Compound & Space group & Theory & Remark & Mixing enthalpy with respect to Cm MoSSe and Cm MoTeSe [meV/atom] \\
\hline
Mo3TeS2Se3 & Cm & HSE & doubtful: it includes the strain energy of another functional's geometry & 1.28 \\